First-principles data

Task: estimate the PET-MAD-S 1.6 (machine-learned potential) result for BaAuIn (space group P-6m2, No. 187).
Answer: shear modulus (Hill average) 14.95 GPa, Young's modulus (Hill average) 40.01 GPa, elastic constant C11 74.67 GPa, elastic constant C12 49.56 GPa, elastic constant C13 30.20 GPa and elastic constant C33 39.03 GPa